Simulation summary

Calculations on NaCl-type lanthanum monotelluride with PET-MAD-S 1.6 (machine-learned potential) yield a unit-cell volume (8 atoms) of 268.6 Å³.
With r2SCAN+rVV10, we obtain for MgTiTe (space group P3m1) a volume of the unit cell (24 atoms) of 660.2 Å³ and a volume per atom of 27.51 Å³.
With r²SCAN, we obtain for AgIn2Sb (space group P4/mmm) a unit cell volume (4 atoms) of 104.9 Å³.
With r²SCAN, we obtain for LiY2Al2O5S2 (space group Immm) a unit-cell volume (Z = 2) of 313.7 Å³.